{"compound": "body-centered cubic tungsten(110)/rhombohedral cadmium cyanamide (01-12) stack", "method": "r2SCAN+rVV10", "minimum interfacial distance [Å]": 2.08, "interface dipole (ID) [eV]": 2.00}
{"compound": "C2/m ZnV2O6(001) on P3221 SiO2(01-11)", "method": "r2SCAN+rVV10", "minimum interfacial distance [Å]": 1.62}